DFT results

amorphous SiO2/largely crystalline HfO2 with an oxide layer of 50% Gd and 50% Sm, at 3.6×10¹⁴ cations/cm² by r2SCAN meta-GGA (remark: a learned potential made the glass; this method failed its lab check) => V_th shift -0.301 V, additional thickness 1.365 Å, (E − E_crystalline oxide) per cation -0.285 eV
a-SiO2/largely crystalline HfO2 with a mixed NdO_x–ScO_x layer (50% Nd, 50% Sc) by r2SCAN meta-GGA (remark: a learned potential made the glass) => V_th shift -0.433 V, additional thickness 2.394 Å, (E − E_crystalline oxide) per cation -0.120 eV